Calculated properties

When Ca2RhPt2 in Immm is calculated with DFT (r2SCAN), the formation energy per atom is -0.81 eV/atom.
We ran r2SCAN+rVV10 with HSE06 band edges on an interstitial H atom in Cd₂HgTe₂Se in Cmc2₁ (under the most favorable growth conditions for the defect) and found that its ΔEf(q = +1) with the Fermi energy at the VBM is 0.78 eV, its ΔEf(q = 0) with the Fermi energy at the VBM is 1.79 eV and its ΔEf(q = -1) with the Fermi energy at the VBM is 2.98 eV.
When H₂Zn₂O₃ in P3̄m1 is calculated with rev-vdW-DF2, the arithmetic mean of the Voigt and Reuss shear moduli is 29.43 GPa, the VRH-averaged elastic modulus E is 77.17 GPa, the elastic constant C11 is 168.2 GPa, the elastic constant C12 is 80.33 GPa and the elastic constant C13 is 21.71 GPa.
When Al on Mg's site next to Li on Mg's site in MgO in Fm-3m is calculated with DFT (r2SCAN), the complex binding energy (Al_Mg⁺¹ + Li_Mg⁻¹ -> (Al_Mg-Li_Mg)⁰, energy cost of separating the pair) is 0.45 eV.
When In replacing Sn in SnTiO₃ in P2₁/m is calculated with hybrid DFT (HSE06) (remark: further charges may be stable), the transition level (+1/−1) above Ev is 1.33 eV and the transition level (+1/−1) below Ec is 1.76 eV.
We ran r2SCAN+rVV10 shifted to the HSE06 gap on HgCuNa₂Br₆ in P1 and found that its refractive index in the long-wavelength limit is 2.03, its high-frequency dielectric constant is 4.11, its 589 nm refractive index is 2.21, its birefringence Δn at long wavelengths is 0.160, its optical anisotropy Δn (589 nm) is 0.301 and its lowest photon energy with direct absorption coefficient α_dir ≥ 1 μm⁻¹ is 2.05 eV.
When Zr₆FeCl₁₄ in Cmce is calculated with r2SCAN+rVV10, the mean on-site force constant Φii of Fe is 380 N/m, the mean on-site force constant Φii of Zr is 226 N/m and the mean on-site force constant Φii of Cl is 83 N/m.
We ran r2SCAN+rVV10 on C₆H₄CuN₆O₄ in C2/m and found that its stiffness coefficient c11 is 26.1 GPa, its stiffness coefficient c12 is 18.1 GPa, its stiffness coefficient c13 is 9.9 GPa, its stiffness coefficient c22 is 57.5 GPa, its stiffness coefficient c23 is 21.2 GPa and its stiffness coefficient c33 is 45.1 GPa.